AlSc2B6 (P6/mmm) by r2SCAN meta-GGA => λ at the reflectance dip 620 nm, dip reflectivity R_dip 29 %
HfLa2SrO6 (R-3) by GW (G₀W₀@r²SCAN) => computed energy band gap 5.59 eV
iron platinum (FePt) (I41/amd) by r2SCAN meta-GGA => Fe 3d projected DOS at the Fermi level (states/eV per Fe atom) 1.00, Pt 5d projected DOS at the Fermi level (states/eV per Pt atom) 0.25
Pt4Rh5 (I4/mmm) by r2SCAN meta-GGA => Rh-site μ_spin magnitude (incl. SOC) 0.61 μ_B, Pt-site μ_spin magnitude (incl. SOC) 0.25 μ_B, total spin magnetic moment with spin-orbit coupling 3.94 μB per formula unit
VTaSnS6 (Cm), ultrathin sheet, 1 monolayer by rev-vdW-DF2 => work function φ 5.93 eV
ordered BiIn0.5Ga0.5O3 (P21/c) by r²SCAN shifted to the HSE06 gap => refractive index in the long-wavelength limit 2.37, ε_inf 5.63, n at 589 nm 2.47, long-wavelength birefringence 0.038, birefringence (λ = 589 nm) 0.042, Abbe's number 19
Sc4Ru2Cu (R-3m) by r2SCAN meta-GGA => lightness (L*) 79, CIE a* 2, CIE 1976 b* coordinate 6, metric chroma C*ab 6
Ni3Pt7 (P-1) by r2SCAN meta-GGA => average QTAIM charge of Ni 0.49 e, average QTAIM charge of Pt -0.21 e
Ni4HfMg3 (P4/mmm) by SOGGA => electronic density of states near the Fermi level (within about 0.4 eV) 0.605 states/eV per atom
NiSr2SbO6 (C2/m) by HSE06 hybrid DFT => computed minimum direct band gap 1.50 eV
zircon-type lutetium orthovanadate, vanadium vacancy, in the growth regime where the defect forms most readily by r²SCAN with HSE06 band edges (remark: further charges may be stable) => E_form at the VBM (q = -3) 16.94 eV, E_form at the VBM (q = -4) 20.91 eV, E_form at the VBM (q = -5) 24.91 eV
InBaF5 (P21/c) by r²SCAN shifted to the HSE06 gap => lowest photon energy with direct absorption coefficient α_dir ≥ 1 μm⁻¹ 7.38 eV, computed absorption threshold measured from the band-gap energy 0.15 eV, lowest photon energy with direct absorption coefficient α_dir ≥ 10 μm⁻¹ 8.04 eV, direct absorption coefficient at 589 nm 0.00 per μm, limiting efficiency of a 0.5-micrometre-thick solar cell based on the direct absorption spectrum 0.0 %
Nb4Rh5Zn (P4/mmm) by r2SCAN meta-GGA => ρλ product along the least favorable axis 9.95 ×10⁻¹⁶ Ω m²
Cu7Mn (Fm-3m), evaluated at temperature T = 600 K by r2SCAN meta-GGA => Λ_median of heat-carrying phonons 2.9 nm, median group velocity vg of the heat carriers 2.3 km s⁻¹, median phonon lifetime (heat-carrying modes) 1.3 ps
CdY2Ag (P4/mmm) by r2SCAN meta-GGA => electronic density of states near the Fermi level (within about 0.2 eV) 0.747 states/eV per atom, mean Fermi velocity ⟨vF⟩ 3.762 10⁵ m/s
Fe9O10 (P-1) by PBEsol+DMFT at 600 K with no U on the anions (remark: with a gap that is probably too wide) => DMFT absorption onset (α = 5 μm⁻¹) in the insulating state 3.5 eV, optical absorption coefficient α at λ = 633 nm (DMFT) 0.0 per μm, DMFT reflectance at 633 nm 12 %, DMFT solar absorptance of a 200 nm film 5 %
BaMg11Al (C2/m) by r2SCAN meta-GGA => 44 component of the elastic stiffness tensor in Voigt notation 38.2 GPa, 55 component of the elastic stiffness tensor in Voigt notation 25.7 GPa, 66 component of the elastic stiffness tensor in Voigt notation 22.7 GPa, 15 component of the elastic stiffness tensor in Voigt notation -0.1 GPa, 25 component of the elastic stiffness tensor in Voigt notation -2.9 GPa, 35 component of the elastic stiffness tensor in Voigt notation 1.3 GPa
NiSrC2 (Amm2), p-type conduction by HSE06 with spin–orbit coupling => thermopower at 300 K for a doping level of 1e+18 cm⁻³ 471 μV/K, thermopower at 300 K for a doping level of 1e+19 cm⁻³ 278 μV/K, thermopower at 300 K for a doping level of 1e+20 cm⁻³ 119 μV/K, thermopower at 300 K for a doping level of 1e+21 cm⁻³ 47 μV/K
ordered In0.75Ga0.25P0.75As0.25 (Amm2), Ti at the Ga position, 1/4 substitution by DD-r²SCANH (remark: doubtful) => computed max. energy gap near EF 1.253 eV
C10H20F2N2O2Si2 (P21/c) by r²SCAN+rVV10 shifted to the HSE06 gap => lowest photon energy with direct absorption coefficient α_dir ≥ 1 μm⁻¹ 6.32 eV, computed absorption threshold measured from the band-gap energy 0.07 eV, lowest photon energy with direct absorption coefficient α_dir ≥ 10 μm⁻¹ 6.34 eV, direct absorption coefficient at 589 nm 0.00 per μm, limiting efficiency of a 0.5-micrometre-thick solar cell based on the direct absorption spectrum 0.0 %
AgBaBr6 (R-3m) by SOGGA => formation energy -1.00 eV per atom
VP4O12 (C2/c) by r²SCAN+U => electron m* (∥ a) 43 m_e
ordered TlHg0.5Zn0.5Cl3 (C2/m) by r²SCAN+rVV10 => average QTAIM charge of Tl 0.78 e, average QTAIM charge of Hg 0.94 e, average QTAIM charge of Zn 1.23 e, average QTAIM charge of Cl -0.62 e
Ca2VN3 (C2/c), electrons by HSE06 with spin–orbit coupling => max. power factor/τ (T = 300 K) 13 ×10¹⁰ W/(m K² s), max. power factor/τ (T = 600 K) 22 ×10¹⁰ W/(m K² s), max. power factor/τ (T = 900 K) 28 ×10¹⁰ W/(m K² s)
Al5Fe6Cr (Cmmm) by r2SCAN meta-GGA => DOS at EF 0.54 per eV per atom
Sr2PdSi3 (P6/mmm) by r2SCAN meta-GGA => atomic volume 23.1 Å³ per atom
GdAg2In (Fm-3m), +4.5% shear strain between [110] and [001] by vdW-DF-cx+U+SOC => electronic density of states near the Fermi level (within about 0.2 eV) 0.360 states/eV per atom, maximum site-projected spin moment 6.883 μ_B, maximum absolute local orbital moment 0.001 μ_B
ordered BeSn0.875Si0.125As2 (I-4) by r²SCANh => computed energy band gap 1.47 eV
MgHfCo2 (P4/mmm) by r2SCAN meta-GGA => λ at the reflectance dip 400 nm, dip reflectivity R_dip 41 %
GaPdSc (Pnma) by r²SCAN with the coupling to phonons => linear specific heat coefficient γel (r2SCAN, incl. any SOC correction) 5.24 mJ/(mol K²)
AlNb2TaB8 (P6/mmm) by DFT (PBEsol) => formation energy -0.59 eV per atom
Si2NCl5 (P21/c) by r²SCAN+rVV10 => electron effective mass 0.67 m_e